{"compound": "L12 Ni3Pd", "space_group": "Pm-3m", "method": "r²SCAN", "states at the Fermi level per eV per atom of its element (Ni 3d)": 1.37, "states at the Fermi level per eV per atom of its element (Pd 4d)": 0.48}
{"compound": "Sr2Rh2Sn", "space_group": "C2/c", "method": "r²SCAN", "states at the Fermi level per eV per atom of its element (Sr 4d)": 0.21, "states at the Fermi level per eV per atom of its element (Rh 4d)": 0.53, "states at the Fermi level per eV per atom of its element (Sn 5s)": 0.039, "states at the Fermi level per eV per atom of its element (Sn 5p)": 0.50}
{"compound": "SrAlCr2O8", "space_group": "Cm", "method": "r2SCAN+U", "states at the Fermi level per eV per atom of its element (Sr 4d)": 0.043, "states at the Fermi level per eV per atom of its element (Al 3p)": 0.043, "states at the Fermi level per eV per atom of its element (Cr 3d)": 1.26, "states at the Fermi level per eV per atom of its element (O 2p)": 0.26}
{"compound": "Sr2Cu3Au", "space_group": "Fmmm", "method": "r²SCAN", "states at the Fermi level per eV per atom of its element (Sr 4d)": 0.37, "states at the Fermi level per eV per atom of its element (Cu 3d)": 0.055, "states at the Fermi level per eV per atom of its element (Au 5d)": 0.045}
{"compound": "V6PdGe", "space_group": "Pm-3", "method": "r²SCAN", "states at the Fermi level per eV per atom of its element (V 3d)": 1.30, "states at the Fermi level per eV per atom of its element (Pd 4d)": 0.45, "states at the Fermi level per eV per atom of its element (Ge 4s)": 0.021, "states at the Fermi level per eV per atom of its element (Ge 4p)": 0.21}
{"compound": "Co2Ni2Pt5", "space_group": "C2/m", "method": "r²SCAN", "states at the Fermi level per eV per atom of its element (Co 3d)": 1.02, "states at the Fermi level per eV per atom of its element (Ni 3d)": 1.08, "states at the Fermi level per eV per atom of its element (Pt 5d)": 0.46}
{"compound": "YHg", "space_group": "Pm-3m", "method": "r²SCAN", "states at the Fermi level per eV per atom of its element (Y 4d)": 1.01, "states at the Fermi level per eV per atom of its element (Hg 5d)": 0.032}
{"compound": "CuHfSnS3", "space_group": "Pmma", "method": "r2SCAN+rVV10", "states at the Fermi level per eV per atom of its element (Cu 3d)": 0.032, "states at the Fermi level per eV per atom of its element (Hf 5d)": 0.58, "states at the Fermi level per eV per atom of its element (Sn 5s)": 0.028, "states at the Fermi level per eV per atom of its element (Sn 5p)": 0.43, "states at the Fermi level per eV per atom of its element (S 3p)": 0.040}
{"compound": "W2OsB2", "space_group": "Pnnm", "method": "r²SCAN", "states at the Fermi level per eV per atom of its element (W 5d)": 0.67, "states at the Fermi level per eV per atom of its element (Os 5d)": 0.74, "states at the Fermi level per eV per atom of its element (B 2p)": 0.095}
{"compound": "La6NiRu2", "space_group": "C2/m", "method": "r²SCAN", "states at the Fermi level per eV per atom of its element (La 5d)": 0.91, "states at the Fermi level per eV per atom of its element (La 4f)": 0.071, "states at the Fermi level per eV per atom of its element (Ni 3d)": 0.10, "states at the Fermi level per eV per atom of its element (Ru 4d)": 0.18}
{"compound": "Hf3GeAs2", "space_group": "Immm", "method": "r²SCAN", "states at the Fermi level per eV per atom of its element (Hf 5d)": 0.62, "states at the Fermi level per eV per atom of its element (Ge 4s)": 0.009, "states at the Fermi level per eV per atom of its element (Ge 4p)": 0.13, "states at the Fermi level per eV per atom of its element (As 4s)": 0.010, "states at the Fermi level per eV per atom of its element (As 4p)": 0.11}
{"compound": "D03 YMg3", "method": "r²SCAN", "states at the Fermi level per eV per atom of its element (Y 4d)": 1.04}